Computed values

Al4 Sc1 Ta2 in I4/mmm, substitutional Ti on the Ta site, on 1 of 8 sublattice sites by DFT (PBEsol) => substitutional energy -0.27 eV